Simulation summary

| Crystal | Symmetry | Theory | Remark | Result |
|---|---|---|---|---|
| RhNbO4 | I41md | r²SCAN+rVV10 | - | cell volume V (Z = 4) 267.1 Å³ |
| InAgCs2Br6 | P4/mmm, tetragonal | HSEsol | - | unit-cell volume 331.7 Å³; number of atoms in the cell 10; volume per atom 33.17 Å³ |
| SiSn | Pnnm, orthorhombic | HSE06 | - | cell volume V (8 atoms) 215.7 Å³ |
| Zn4Rh4Mg3Li | Cm, monoclinic | PET-MAD-S 1.6 (machine-learned potential) | - | cell volume (Z = 2) 340.8 Å³ |
| Al4PtCoRh2 | Cmmm, orthorhombic | r²SCAN | - | conventional cell volume 210.0 Å³; number of atoms in the cell 16 |
| FeGe2 | Cmce | r²SCAN | - | cell volume (24 atoms) 367.4 Å³; volume per atom 15.31 Å³ |
| zinc-blende GaAs | F-43m, cubic | r²SCAN | - | unit cell volume (Z = 4) 182.0 Å³ |
| AlY3O6 | R3, rhombohedral | PET-MAD-S 1.6 (machine-learned potential) | - | unit cell volume (hexagonal axes) 380.5 Å³; number of atoms in the cell 30 |
| Ni6Cu2Sn4BiSb | P1 | PBEsol | - | unit cell volume (Z = 1) 233.2 Å³ |
| Pt3Tl2Ga | P6/mmm | r²SCAN | - | unit cell volume 245.0 Å³; number of atoms in the cell 12 |
| VAuS2 | R3m, rhombohedral | r²SCAN | - | unit-cell volume (hexagonal axes, 24 atoms) 433.0 Å³ |
| MoTaGe2Si2 | Amm2, orthorhombic | AM05 | - | volume of the unit cell 174.5 Å³; number of atoms in the cell 12 |
| In2Ca8Ge | C2/m, monoclinic | r²SCAN | - | unit-cell volume (Z = 2) 708.8 Å³ |
| Mn2CoLi3O6 | C2, monoclinic | r²SCAN+U | - | cell volume 213.4 Å³; number of formula units Z 2; volume per atom 8.890 Å³ |
| AlYLa2O6 | R-3, rhombohedral | r²SCAN | - | volume of the unit cell (hexagonal axes) 391.8 Å³; number of atoms in the cell 30 |
| Pd2Ni2Fe7Re3 | P4mm, tetragonal | SevenNet-0 (machine-learned potential) | doubtful: it relaxed to a cell whose proportions differ from the given one's by over 8% | cell volume (14 atoms) 180.4 Å³ |
| FeHoO3 | Pnma, orthorhombic | r²SCAN+U | - | unit cell volume 223.0 Å³; number of atoms in the cell 20 |
| Hg2GeTe4 | C2, monoclinic | r²SCAN | - | unit cell volume 470.3 Å³; number of atoms in the cell 14 |
| C5H11PN2F4 | P-1, triclinic | r²SCAN+rVV10 | - | unit-cell volume 376.7 Å³; number of atoms in the cell 46; volume per atom 8.190 Å³ |
| Ru2NbTaSb2 | P-4m2, tetragonal | PBEsol | - | volume of the unit cell 114.8 Å³; number of formula units Z 1 |
| AlGa2GdO6 | Cm, monoclinic | SevenNet-l3i5 (machine-learned potential) | - | unit cell volume 246.3 Å³; number of atoms in the cell 20 |
| AlHg2AgSe2S2 | Cm, monoclinic | PET-MAD-S 1.6 (machine-learned potential) | - | cell volume V (Z = 2) 406.8 Å³; volume per atom 25.43 Å³ |
| Nb2Pd3 | Immm | r²SCAN | - | volume of the unit cell 158.5 Å³; number of formula units Z 2 |
| CuO | P42/mmc, tetragonal | PET-MAD-S 1.6 (machine-learned potential) | - | unit cell volume (Z = 2) 42.73 Å³ |